First-principles data

[r²SCAN] PdZnIn intermetallic [I4/mmm, no. 139]: energy above hull = 70 meV/atom, cohesive energy = 3.06 eV/atom, states at Fermi level = 0.34 per eV per atom, unenhanced Sommerfeld coefficient = 2.40 mJ/(mol K²), density = 9.05 g/cm³
[r²SCAN+rVV10] Cu5Ge2Te7 [C2, no. 5]: energy above hull = 1 meV/atom, cohesive energy = 3.42 eV/atom, states at Fermi level = 0.28 per eV per atom, unenhanced Sommerfeld coefficient = 9.1 mJ/(mol K²), density = 6.19 g/cm³, formation energy with spin-orbit coupling = -0.110 eV/atom
[r²SCAN] Ti6Pt5Ga intermetallic [C2/m, no. 12]: energy above hull = 22 meV/atom, cohesive energy = 5.86 eV/atom, states at Fermi level = 0.59 per eV per atom, unenhanced Sommerfeld coefficient = 16.7 mJ/(mol K²), density = 11.96 g/cm³, formation energy with spin-orbit coupling = -0.908 eV/atom
[r²SCAN+rVV10] thallium tin chloride (TlSn2Cl6) [C2/m, no. 12]: energy above hull = 127 meV/atom, cohesive energy = 3.04 eV/atom, states at Fermi level = 0.14 per eV per atom, unenhanced Sommerfeld coefficient = 2.97 mJ/(mol K²), density = 3.91 g/cm³, formation energy with spin-orbit coupling = -1.111 eV/atom
[r²SCAN+rVV10] CaZnBi2 intermetallic [I4/mmm, no. 139]: energy above hull = 44 meV/atom, cohesive energy = 2.71 eV/atom, states at Fermi level = 0.17 per eV per atom, unenhanced Sommerfeld coefficient = 1.56 mJ/(mol K²), density = 8.02 g/cm³, formation energy with spin-orbit coupling = -0.442 eV/atom
[r²SCAN] Mg6AgSn intermetallic [P-6m2, no. 187]: energy above hull = 70 meV/atom, cohesive energy = 2.15 eV/atom, states at Fermi level = 0.30 per eV per atom, unenhanced Sommerfeld coefficient = 5.76 mJ/(mol K²), density = 3.67 g/cm³, formation energy with spin-orbit coupling = -0.098 eV/atom
[r²SCAN] vanadium chromium boride (V3CrB4) [Pmm2, no. 25]: energy above hull = 1 meV/atom, cohesive energy = 6.08 eV/atom, states at Fermi level = 0.38 per eV per atom, unenhanced Sommerfeld coefficient = 7.20 mJ/(mol K²), density = 5.87 g/cm³
[r²SCAN] MoPd5 intermetallic [P-62m, no. 189]: energy above hull = 46 meV/atom, cohesive energy = 4.40 eV/atom, states at Fermi level = 0.99 per eV per atom, unenhanced Sommerfeld coefficient = 13.98 mJ/(mol K²), density = 11.71 g/cm³